{"compound": "NbPtGe", "space_group": "Pnma", "method": "r2SCAN", "elastic shear modulus [GPa]": 57.1, "elastic modulus (E) [GPa]": 157, "ν": 0.37, "density ρ [g/cm³]": 12.5, "hydrostatic bulk modulus [GPa]": 203, "universal anisotropy": 0.48}
{"compound": "trigonal Ba6PtRu2O12Cl2", "space_group": "No. 164", "method": "r2SCAN", "Cl quadrupolar coupling constant C_Q (absolute value) [MHz]": 0.785, "highest pure quadrupole resonance frequency of chlorine [MHz]": 0.393}
{"compound": "orthorhombic Ca2SiN2", "space_group": "No. 64", "method": "r2SCAN", "Re(ε) at 633 nm": 5.5, "imaginary part of the dielectric function at 633 nm": 0.90}
{"compound": "orthorhombic FeCo2Pd2Pt", "space_group": "No. 38", "system": "j: 0.7, double counting: fixed, bands: pbesol, kelvin: 600", "method": "PBEsol+DMFT at 600 K with J = 0.7 eV and a fixed double counting", "percentage of magnetic-ion-derived states at the poorer edge of the DMFT gap E_g, reported as 0 if E_g is zero or set by a wide band [%]": 0.00}